First-principles data

Formula & Symmetry & Case & Theory & Remark & Result \\
\hline
NaEuHgSb & F-43m & - & r2SCAN+rVV10 & - & absolute local spin moment on Eu including SOC 6.84 μB; net spin moment μ$_S$ from a spin-orbit calculation 6.97 μB per formula unit \\
SnSe$_2$ & Fd-3m & calculated at 600 K & r2SCAN+rVV10 & - & frequency at 50% cumulative lattice thermal conductivity 33 1/cm; frequency at 90% cumulative lattice thermal conductivity 118 1/cm \\
Zn0.4375Cd0.5625S0.5625Te0.4375/GaAs0.4375P0.1875Sb0.375 on InP(110) & - & - & HSE06+SOC & - & valence band discontinuity ΔE$_v$ (positive if higher in Zn$_{0.4375}$Cd$_{0.5625}$S$_{0.5625}$Te$_{0.4375}$) -0.848 eV; calculated bandgap of Zn$_{0.4375}$Cd$_{0.5625}$S$_{0.5625}$Te$_{0.4375}$ 1.529 eV; calculated bandgap of GaAs$_{0.4375}$P$_{0.1875}$Sb$_{0.375}$ 0.652 eV \\
a-(Al$_2$O$_3$)$_{0.551}$(Sc$_2$O$_3$)$_{0.318}$(HfO$_2$)$_{0.131}$ & - & - & r2SCAN+rVV10 & a learned potential made the glass & 300 K min. thermal conductivity (Cahill-Pohl) 1.3 W m⁻¹ K⁻¹; Cahill-Pohl minimum thermal conductivity at high temperature 1.6 W m⁻¹ K⁻¹; P-wave velocity V$_P$ 6.95 km/s; shear wave velocity 3.74 km/s \\
Ni$_2$ZrSb (0001) & P6$_3$/mmc & terminated by a half-occupied layer of Sb, with Ni beneath & r²SCAN & - & mean of the two principal surface stresses (tension positive) 1.5 N/m \\
Na$_2$UGeO$_6$ & P4$_2$/m & - & r²SCAN & - & heat of formation -2.54 eV/atom \\
Rb1 S1 Se2 Sn1 & P-1 & - & r2SCAN+rVV10 & without LO-TO splitting & highest Γ-point phonon frequency 349 1/cm \\
Ba3CaZn4 & P4/mmm & - & r²SCAN & - & reflectance at 450 nm 62 %; reflectance at 550 nm 59 %; reflectance at 633 nm 55 %; reflectance at 650 nm 55 % \\
TiCu$_2$Ga & P4/mmm & - & PBEsol & - & lowest ω$_{opt}$(Γ) (< 0 if imaginary) 126.4 1/cm; basal-plane resistivity due to electron-phonon scattering at 300 K 33.68 μΩ cm; 300 K lattice-scattering resistivity along c 16.55 μΩ cm; electron-phonon coupling parameter 0.501; electron mean free path (EMFP) at 300 K 3.212 nm \\
Mg5Ag5Zn2 & C2/m & neutral Mg vacancy (site 2 of 3), 36-atom cell, from the pure elements & HSE06 & doubtful: it includes the strain energy of another functional's geometry & formation enthalpy 0.95 eV \\
Sr$_2$MgH$_6$ & P-3m1 & conduction electrons & r2SCAN+SOC & - & thermopower S with 1e+18 carriers/cm³ at 900 K -695 μV/K; thermopower S with 1e+19 carriers/cm³ at 900 K -497 μV/K; thermopower S with 1e+20 carriers/cm³ at 900 K -302 μV/K; thermopower S with 1e+21 carriers/cm³ at 900 K -125 μV/K \\
HfTiSi4 & Amm2 & - & r²SCAN & - & ħω_p 2.86 eV; v$_F$,rms 5.06 ×10⁵ m/s; bulk resistivity × electron mean free path 31.5 ×10⁻¹⁶ Ω m²; min. plasma freq. 1.97 eV; maximum plasma frequency 3.49 eV; figure of merit ρλ along the optimal transport axis 21.7 ×10⁻¹⁶ Ω m² \\
Rh$_2$CrSi & Cmcm & - & r²SCAN & - & resistivity × MFP, worst axis 35.3 ×10⁻¹⁶ Ω m² \\
ZnTe & F-43m & nearest-neighbor Va$_\text{Te}$–Al$_\text{Zn}$ pair & r²SCAN & the host may rearrange around Al_Zn–v_Te(0); Al_Zn–v_Te can rearrange into a lower defect & metastable charge-state transition level (+1/0) referenced to the VBM 1.21 eV \\
InSiTe$_3$ & P-31m & +0.5% isotropic strain within the (0001) plane & HSE06+D3 & - & calculated VBM–CBM gap 1.04 eV \\
ZnCO$_3$·5H$_2$O & P1 & - & r2SCAN+rVV10 & - & heat of formation -1.18 eV/atom \\